First-principles data

CdCo2Ge in Fm-3m by r2SCAN meta-GGA -> average DOS within approximately ±0.2 eV of the Fermi level 0.674 states/eV per atom, mean carrier speed at the Fermi energy 4.533 10⁵ m/s, electron spin polarization in an energy window around EF -32.69 %, highest spin magnetic moment among all atomic sites 0.961 μB
Pa3Ir3Sb4 in I-43d, element: Sb by r²SCAN, harmonic -> softest optical mode frequency at the Γ point (r2SCAN, negative for an unstable mode) 68 cm⁻¹, ω_max(Γ) (r2SCAN, no LO-TO splitting) 193 cm⁻¹, minimum r2SCAN phonon frequency at cell-doubling zone-boundary points (negative if imaginary) 48 cm⁻¹, most negative vibrational frequency with the r2SCAN meta-GGA (0 if all frequencies are real) 0 cm⁻¹, maximum phonon wavenumber at the r2SCAN level 193 cm⁻¹, mean vibrational frequency from the r²SCAN functional 118 cm⁻¹
sodium iodate in Pnma, temperature: 300 by Boltzmann equation in PET-MAD, on a structure that the potential relaxed and DFT didn't -> isotropic average of the lattice thermal conductivity κl at 300 K from MLP-based BTE calculations 1.82 W/(m K), BTE-calculated κ_latt in the direction of easiest heat flow at 300 K (ML interatomic potential) 1.92 W/(m K), MLIP-BTE phonon thermal conductivity at 300 K, minimised over all directions 1.76 W/(m K), κL,max/κL,min at 300 K (MLIP, BTE) 1.09, average isotopically pure lattice thermal conductivity at 300 K (BTE, machine-learning potential) 1.83 W/(m K), MLIP-BTE average phonon linewidth normalized by frequency at 300 K 3.5 %
CaGeLi2Se4 in I-4 by HSEsol -> magnetization M 0.00 μ_B/atom